orthorhombic Ba2HfOS3 (space group Immm)
functional: PBEsol
cell volume V: 327.5 Å³
number of atoms in the cell: 14